Computed values

Q: What does GGA-PBEsol give for RbNCO (space group R3m)?
A: The volume of the unit cell (hexagonal axes, Z = 3) is 271.6 Å³.

Task: estimate the r²SCAN result for Ti3HfO (space group Pm-3m).
Answer: conventional cell volume (Z = 1) 75.28 Å³

Q: What does GGA-PBEsol give for tetragonal Cr2Pt3 (space group I4/mmm, tetragonal)?
A: The unit-cell volume is 135.1 Å³ and the number of atoms in the cell is 10.

Q: What does r²SCAN give for monoclinic Bi3F12Sb (space group Pm, monoclinic)?
A: The conventional cell volume is 224.8 Å³ and the number of formula units Z is 1.

Task: estimate the PET-OMat-S (machine-learned potential) result for CaAgAl4Ge2 (space group R-3m).
Answer: unit cell volume (hexagonal axes, 24 atoms) 499.2 Å³ and volume per atom 20.80 Å³

Task: estimate the GGA-PBEsol result for GeSi3 (space group R-3m).
Answer: unit cell volume (hexagonal axes) 268.3 Å³, number of atoms in the cell 12 and volume per atom 22.36 Å³

Q: What does r²SCAN give for hexagonal BaP4Pt3 (space group P6/mmm, hexagonal)?
A: The cell volume V is 182.1 Å³ and the number of formula units Z is 1.

Q: What does r2SCAN+rVV10 give for orthorhombic BiCaIn (space group Pnma, orthorhombic)?
A: The cell volume is 369.5 Å³ and the number of atoms in the cell is 12.

Q: What does r²SCAN give for HgGa2O4 (space group Fd-3m)?
A: The unit cell volume (56 atoms) is 656.9 Å³ and the volume per atom is 11.73 Å³.

Task: estimate the GGA-PBEsol result for tetragonal Au3Pd4Sn (space group I4/mmm, tetragonal).
Answer: unit cell volume (Z = 2) 256.8 Å³

Q: What does GGA-PBEsol give for orthorhombic Au2BiNi2Sn (space group Cmcm, orthorhombic)?
A: The volume of the unit cell is 431.1 Å³ and the number of formula units Z is 4.

Q: What does PET-OMAD-S (machine-learned potential) give for rhombohedral AlInN2 (space group R3m, rhombohedral)?
A: The volume of the unit cell (hexagonal axes) is 154.9 Å³, the number of formula units Z is 3 and the volume per atom is 12.91 Å³.

Q: What does r²SCAN give for monoclinic Ba2Mg3Si4 (space group C2/m, monoclinic)?
A: The volume of the conventional unit cell (Z = 2) is 448.0 Å³.

Q: What does r²SCAN give for orthorhombic Al2NiSc (space group Cmcm, orthorhombic)?
A: The unit-cell volume (16 atoms) is 252.4 Å³ and the volume per atom is 15.77 Å³.

Task: estimate the rigid-ion Morse (force field) result for orthorhombic Al2O5Si (space group Pnnm, orthorhombic).
Answer: unit cell volume (Z = 4) 336.9 Å³ and volume per atom 10.53 Å³

Task: estimate the HSE result for rhombohedral Au3Cu2 (space group R-3m, rhombohedral).
Answer: unit cell volume (hexagonal axes, 15 atoms) 234.5 Å³ and volume per atom 15.64 Å³

Task: estimate the r²SCAN result for monoclinic RbS2Sb (space group C2/c, monoclinic).
Answer: volume of the unit cell 529.1 Å³ and number of formula units Z 4

Q: What does r²SCAN give for monoclinic Cu47FeSn16 (space group Cm, monoclinic)?
A: The volume of the unit cell is 1801 Å³ and the number of atoms in the cell is 128.

Q: What does GGA-PBEsol give for monoclinic Au3Ni3Sn2 (space group Pm, monoclinic)?
A: The volume of the conventional unit cell is 123.2 Å³ and the number of formula units Z is 1.

Task: estimate the r²SCAN result for orthorhombic AlGe3Sr4 (space group Pmm2, orthorhombic).
Answer: unit-cell volume (8 atoms) 239.0 Å³ and volume per atom 29.87 Å³

Q: What does r²SCAN give for trigonal CaCu2Hf4Pt4SbScSn5 (space group P3m1, trigonal)?
A: The unit-cell volume (18 atoms) is 383.2 Å³ and the volume per atom is 21.29 Å³.

Task: estimate the r²SCAN result for cubic Cu2In (space group Fd-3m, cubic).
Answer: volume of the unit cell 351.3 Å³ and number of formula units Z 8

Q: What does HSE give for orthorhombic B4HfTi (space group Immm, orthorhombic)?
A: The conventional cell volume is 110.2 Å³ and the number of atoms in the cell is 12.

Q: What does GGA-PBEsol give for trigonal Co10Fe3Pt (space group P3m1, trigonal)?
A: The volume of the conventional unit cell is 154.5 Å³, the number of atoms in the cell is 14 and the volume per atom is 11.03 Å³.